At the PBEsol, quasi-harmonic to first order level, BaPd2P4 (space group I4/mmm) shows a PBEsol coefficient of linear thermal expansion (CLTE) at room temperature, averaged over the three axes of 10.6 ppm/°C, an average αL (PBEsol, 300–1000 K) of 11.5 ppm/°C, an average Grüneisen parameter at room temperature (PBEsol) of 1.68 and a thermal pressure coefficient αK_T at room temperature (PBEsol) of 3.21 MPa/K. At the PBEsol, quasi-harmonic to first order level, Li4ZrTiN4 (space group P2) shows a PBEsol coefficient of linear thermal expansion (CLTE) at room temperature, averaged over the three axes of 13.2 ppm/°C, an average αL (PBEsol, 300–1000 K) of 15.9 ppm/°C, an average Grüneisen parameter at room temperature (PBEsol) of 1.43 and a thermal pressure coefficient αK_T at room temperature (PBEsol) of 4.40 MPa/K. According to PBEsol, quasi-harmonic to first order, ErGa3 (space group #221) has a PBEsol coefficient of linear thermal expansion (CLTE) at room temperature, averaged over the three axes of 17.8 ppm/°C, an average αL (PBEsol, 300–1000 K) of 18.3 ppm/°C, an average Grüneisen parameter at room temperature (PBEsol) of 1.83 and a thermal pressure coefficient αK_T at room temperature (PBEsol) of 4.07 MPa/K.